Calculated properties

When LiAgMgGeTe4 in I-4 is calculated with Meep, on r2SCAN with the gap of HSE06, the polarization extinction ratio (PER) of the wire grid at 248 nm is 50.5 dB and the transmission of the wire grid at 248 nm is 42 %.

We ran DFT (r2SCAN) on cubic ordered Hf0.25Zr0.75P in Pm-3m and found that its formation energy is -1.47 eV per atom.